DFT results

Q: What does HSE06 + SOC give for InAlN (In fraction 0.3125)/GaN (substrate: ZnO(0001))?
A: The conduction band offset ΔEc (positive if lower in In₀.₃₁₂₅Al₀.₆₈₇₅N) is 0.085 eV and the calculated band gap Eg of GaN is 3.036 eV.

Task: estimate the HSE06 + SOC result for GaSb/In₀.₂₅Al₀.₃₇₅Ga₀.₃₇₅Sb (substrate: GaSb(001)).
Answer: conduction band offset ΔEc (positive if lower in GaSb) 0.267 eV, valence band offset ΔEv (positive if lower in In₀.₂₅Al₀.₃₇₅Ga₀.₃₇₅Sb) 0.076 eV, calculated band gap Eg of GaSb 0.589 eV and calculated band gap Eg of In₀.₂₅Al₀.₃₇₅Ga₀.₃₇₅Sb 0.932 eV

Task: estimate the HSE06 + SOC result for Si/SiGe (Ge fraction 0.125) (substrate: Si₀.₅Ge₀.₅(001)).
Answer: conduction band offset ΔEc (positive if lower in Si) 0.099 eV, valence band offset ΔEv (positive if lower in Si₀.₈₇₅Ge₀.₁₂₅) -0.059 eV, calculated band gap Eg of Si 0.793 eV and calculated band gap Eg of Si₀.₈₇₅Ge₀.₁₂₅ 0.833 eV

Q: What does HSE06 + SOC give for AlP/AlAs on AlP(001)?
A: The conduction band offset ΔEc (positive if lower in AlP) is 0.125 eV, the valence band offset ΔEv (positive if lower in AlAs) is -0.709 eV, the calculated band gap Eg of AlP is 2.250 eV and the calculated band gap Eg of AlAs is 1.666 eV.